Calculated properties

compound  symmetry  system  method  remark  result
monoclinic HfO2  P21/c  Ta on Hf's site next to interstitial N  DFT-HSE06  Ta_Hf–N_i can rearrange into a lower defect; N_i(-3) can rearrange into a lower defect; the host may rearrange around N_i(-3); N_i can rearrange into a lower defect  binding energy of the complex (n-type limit, E_F = E_c, energy released on pairing) -0.11 eV
beta-Ga2O3  C2/m  Ca on Ga's site next to Ge on Ga's site  PBE0  -  binding energy of the complex (Ca(Ga)^{×} + Ge(Ga)^{•} → (Ca(Ga)–Ge(Ga))^{•}, energy released on pairing) 0.23 eV; binding energy of the complex (Ca(Ga)′ + Ge(Ga)^{•} → (Ca(Ga)–Ge(Ga))^{×}, energy released on pairing) 0.50 eV
alpha-aluminum(III) oxide  -  pair made of Ca replacing Al and Ca replacing Al  PBE0  -  binding energy of the complex (Ca(Al)^{×} + Ca(Al)^{×} → (Ca(Al)–Ca(Al))^{×}, energy released on pairing) 0.95 eV; binding energy of the complex (Ca(Al)′ + Ca(Al)^{×} → (Ca(Al)–Ca(Al))′, energy released on pairing) 0.43 eV; binding energy of the complex (Ca(Al)′ + Ca(Al)′ → (Ca(Al)–Ca(Al))′′, energy released on pairing) -0.41 eV
zinc-blende gallium(III) antimonide  F-43m  pair made of Zn replacing Ga and a Sb vacancy  DFT-HSE06  the host may rearrange around Zn_Ga–v_Sb(-2); v_Sb(-1) can rearrange into a lower defect; v_Sb can rearrange into a lower defect  binding energy of the complex (n-type limit, E_F = E_c, energy released on pairing) 0.32 eV
ordered Hf0.5Zr0.5O2  Pc  pair made of Al replacing Zr and Ta replacing Hf, chemically ordered alloy  DFT-r2SCAN  -  binding energy of the complex (Al(Zr)^{×} + Ta(Hf)^{•} → (Al(Zr)–Ta(Hf))^{•}, energy released on pairing) 0.21 eV; binding energy of the complex (Al(Zr)′ + Ta(Hf)^{•} → (Al(Zr)–Ta(Hf))^{×}, energy released on pairing) 0.33 eV; binding energy of the complex (Al(Zr)′ + Ta(Hf)^{×} → (Al(Zr)–Ta(Hf))′, energy released on pairing) 0.09 eV; binding energy of the complex (Al(Zr)′ + Ta(Hf)′ → (Al(Zr)–Ta(Hf))′′, energy released on pairing) -0.04 eV
cubic carbon (C)  Fd-3m  pair made of a Be substitutional and the vacancy  DFT-HSE06  Be_C–v_C(-3) may not be converged  binding energy of the complex (Be(C)′′ + V(C)′ → (Be(C)–V(C))′′′, energy released on pairing) 1.19 eV
hexagonal lanthanum sesquioxide  P-3m1  pair made of Y replacing La and a La vacancy  PBE0  the host may rearrange around Y_La–v_La(0); the host may rearrange around v_La(0)  binding energy of the complex (Y(La)^{×} + V(La)^{×} → (Y(La)–V(La))^{×}, energy released on pairing) 0.24 eV
alpha-quartz silicon(IV) oxide  -  pair made of F replacing O and P replacing Si  DFT-HSE06  the host may rearrange around F_O(0)  binding energy of the complex (neutral pair from neutral constituents, energy released on pairing) 4.54 eV
cubic gallium monoarsenide  -  pair made of Ga on the As site and In replacing Ga  DFT-HSE06  -  binding energy of the complex (Ga(As)^{•} + In(Ga)^{×} → (Ga(As)–In(Ga))^{•}, energy released on pairing) 0.07 eV; binding energy of the complex (Ga(As)^{×} + In(Ga)^{×} → (Ga(As)–In(Ga))^{×}, energy released on pairing) 0.16 eV; binding energy of the complex (Ga(As)′ + In(Ga)^{×} → (Ga(As)–In(Ga))′, energy released on pairing) 0.09 eV; binding energy of the complex (Ga(As)′′ + In(Ga)^{×} → (Ga(As)–In(Ga))′′, energy released on pairing) -0.11 eV
diamond-cubic germanium  -  pair made of a Ga substitutional and a Sb substitutional  DFT-HSE06  -  binding energy of the complex (p-type limit, E_F = E_v, energy released on pairing) 0.43 eV; binding energy of the complex (E_F = E_v + E_g/2, energy released on pairing) 0.43 eV; binding energy of the complex (n-type limit, E_F = E_c, energy released on pairing) 0.43 eV; binding energy of the complex (neutral pair from neutral constituents, energy released on pairing) 1.18 eV
hexagonal gallium mononitride  -  pair made of B replacing Ga and F in an interstitial position  DFT-HSE06  B_Ga–F_i can rearrange into a lower defect; F_i can rearrange into a lower defect  binding energy of the complex (E_F = E_v + E_g/2, energy released on pairing) 0.35 eV; binding energy of the complex (n-type limit, E_F = E_c, energy released on pairing) 0.12 eV; binding energy of the complex (neutral pair from neutral constituents, energy released on pairing) 1.27 eV
monoclinic zirconium(IV) oxide  -  pair made of N replacing O and Y replacing Zr  PBE0  N_O–Y_Zr(+6) has rearranged away from the named sites; the host may rearrange around N_O–Y_Zr(+6); N_O–Y_Zr(+6) may not be converged; the host may rearrange around Y_Zr(+1)  binding energy of the complex (N(O)^{•••••} + Y(Zr)^{•} → (N(O)–Y(Zr))^{••••••}, energy released on pairing) 1.04 eV
rutile titanium(IV) oxide  -  pair made of Ga replacing Ti and Mg replacing Ti  DFT-HSE06  sensitive to the host's soft mode; Ga_Ti–Mg_Ti(0) may not be converged  binding energy of the complex (Ga(Ti)^{×} + Mg(Ti)^{×} → (Ga(Ti)–Mg(Ti))^{×}, energy released on pairing) 0.13 eV
BN  F-43m  C on N's site next to a vacancy of N  DFT-HSE06  C_N–v_N can rearrange into a lower defect; v_N can rearrange into a lower defect  binding energy of the complex (C(N)^{×} + V(N)^{••} → (C(N)–V(N))^{••}, energy released on pairing) 1.88 eV; binding energy of the complex (C(N)^{×} + V(N)^{•} → (C(N)–V(N))^{•}, energy released on pairing) 1.36 eV; binding energy of the complex (C(N)′ + V(N)^{•} → (C(N)–V(N))^{×}, energy released on pairing) 0.95 eV; binding energy of the complex (C(N)′ + V(N)^{×} → (C(N)–V(N))′, energy released on pairing) 0.30 eV; binding energy of the complex (C(N)′ + V(N)′ → (C(N)–V(N))′′, energy released on pairing) -0.30 eV
B4 zinc monoxide  -  pair made of Ga replacing Zn and Na replacing Zn  PBE0  a level of Na_Zn may be missing  binding energy of the complex (Ga(Zn)^{•} + Na(Zn)′ → (Ga(Zn)–Na(Zn))^{×}, energy released on pairing) 0.56 eV
cubic yttrium sesquioxide  -  pair made of Hf replacing Y and H in an interstitial position  DFT-HSE06  -  binding energy of the complex (Fermi level at the host's own trapped hole's level, energy released on pairing) -0.31 eV; binding energy of the complex (E_F = E_v + E_g/2, energy released on pairing) -0.31 eV; binding energy of the complex (n-type limit, E_F = E_c, energy released on pairing) -0.02 eV; binding energy of the complex (neutral pair from neutral constituents, energy released on pairing) 3.71 eV
zinc-blende SiGe  F-43m  vacancy of Si next to interstitial O, an ordered alloy  DFT-HSE06  v_Si–O_i(-1) can rearrange into a lower defect  binding energy of the complex (E_F = E_v + E_g/2, energy released on pairing) 1.06 eV
rutile tin(IV) oxide  P4_2/mnm  pair made of Al replacing Sn and Sb replacing Sn  PBE0  -  binding energy of the complex (Al(Sn)^{×} + Sb(Sn)^{•} → (Al(Sn)–Sb(Sn))^{•}, energy released on pairing) 0.12 eV; binding energy of the complex (Al(Sn)′ + Sb(Sn)^{•} → (Al(Sn)–Sb(Sn))^{×}, energy released on pairing) 0.43 eV
zinc-blende ZnSe  -  pair made of In replacing Zn and a Se vacancy  DFT-HSE06  -  binding energy of the complex (p-type limit, E_F = E_v, energy released on pairing) -1.16 eV; binding energy of the complex (E_F = E_v + E_g/2, energy released on pairing) 0.65 eV; binding energy of the complex (n-type limit, E_F = E_c, energy released on pairing) 1.80 eV; binding energy of the complex (neutral pair from neutral constituents, energy released on pairing) 1.32 eV
zinc-blende CdTe  F-43m  Ga on Cd's site next to Ga on Cd's site  DFT-HSE06  -  binding energy of the complex (p-type limit, E_F = E_v, energy released on pairing) -0.33 eV; binding energy of the complex (E_F = E_v + E_g/2, energy released on pairing) -0.33 eV; binding energy of the complex (n-type limit, E_F = E_c, energy released on pairing) 0.03 eV; binding energy of the complex (neutral pair from neutral constituents, energy released on pairing) 0.03 eV